Simulation summary

Calculations on O12TiTl2U3 (R-3m, no. 166) with HSE yield a computed band gap of 3.51 eV.

Calculations on MnO12V4 (P1, no. 1) with r²SCAN+U yield a hole effective mass at 5° from [1−10] of 7.4 m_e and a hole effective mass at 3° from [110] of 9.7 m_e.

Calculations on AuLaPd4 (Cmmm, no. 65) with r²SCAN yield an interband ε2 at 0.5 eV of 20, an interband ε2 at 0.75 eV of 22, an interband ε2 at 1 eV of 29, an interband ε2 at 1.25 eV of 30, an interband ε2 at 1.5 eV of 31 and an interband ε2 at 2 eV of 25.

Calculations on Al2GeN4Zn (I-42m, no. 121) with AMSET without the carriers' screening of phonons (r²SCAN's bands fitted to HSE06's, with spin-orbit coupling) yield a polar optical phonon (POP) fraction of intrinsic electron scattering at 300 K of 78 %, an AMSET n-type PF_best/PF_worst at 300 K and the optimal doping for the best axis of 1.3, an n-type PF_max at 300 K (AMSET, best axis) of 5.7 μW/(cm K²), an electrical conductivity σ calculated with AMSET for 10¹⁹ cm⁻³ electron doping at 300 K of 252 S/cm and a μn from AMSET at 300 K and 10¹⁹ electrons/cm³ of 157 cm²/Vs.

With r²SCAN, we obtain for the ordered Sn0.5Ge0.5Te (001) surface (P21/m, no. 11) a surface ionization energy of 4.44 eV.

Calculations on sillenite Bi12GeO20 with r²SCAN shifted to the HSE06 gap + spin-orbit coupling yield a RI (long-wavelength limit) of 2.37, a high-frequency relative permittivity of 5.63, a refractive index n (λ = 589 nm) of 2.49, a constringence of 15, a lowest photon energy with direct absorption coefficient α_dir ≥ 1 μm⁻¹ of 3.54 eV and a computed offset of the absorption onset above the band gap of 0.24 eV. In experiments on Bi12GeO20 (I23), the refractive index is 2.55.

Calculations on NiO6Pb2Pd (R3, no. 146) with r²SCAN+U yield an average Bader volume per Pb atom of 16.8 Å³, an average Bader volume per Ni atom of 9.0 Å³, an average Bader volume per Pd atom of 11.1 Å³ and an average Bader volume per O atom of 11.8 Å³.

Calculations on Ba2SrCr2O8 (P1) with r²SCAN+U yield an E_f of -2.67 eV atom⁻¹.

Calculations on Al2Ga2P3Sb (Amm2, no. 38) with r²SCAN yield an average volume per atom of 22.4 Å³ per atom.

With r²SCAN, we obtain for a crystalline Ta3Ru electrode on a-ZrO2, with 4.5 interfacial O atoms per nm² (remark: a learned potential made the glass) a vacuum work function of the electrode cleaved from the insulator of 5.012 eV and a rigid work of separation of 3.214 J/m².

Calculations on Cu2F9Rb3Zn (C2, no. 5) with r²SCAN+U yield an average Bader charge of Rb of 0.90 e, an average Bader charge of Cu of 1.43 e, an average Bader charge of Zn of 1.52 e and an average Bader charge of F of -0.79 e.

Calculations on BaBe(PO4)F (Cc) (at 300 K) with r²SCAN yield a cubic anharmonic force as a percentage of the harmonic force at classical thermal displacements of 14, a 4ph percentage of the scattering rate of heat-carrying modes of 9 and a coherence contribution to lattice thermal conductivity in percent of 12.

Calculations on Cu8PdPt (P4/m) with r²SCAN yield a wavenumber of the lowest-lying optical phonon at the Brillouin zone centre (negative if imaginary) of 99.63 cm⁻¹.

Calculations on the Nb3O6Zr (10-11) surface (R-3, no. 148) (O-terminated, with O and ZrNb beneath) with r²SCAN yield a computed surface electronic gap of 1.22 eV.

Calculations on CuNbO3 (C2/m, no. 12) (+2.4% biaxial strain in the (001) plane) with GGA-PBEsol (remark: doubtful) yield a static dielectric constant κ of 18.3.

With r²SCAN+rVV10, we obtain for a ZrPtGe(001) [Pnma]/Hf5Si3(0001) [P63/mcm] junction an ideal work of separation (W_sep) of 3.91 J/m², a shortest interfacial contact distance of 2.56 angstrom and a Φ(film) − Φ(substrate) of 1.36 eV.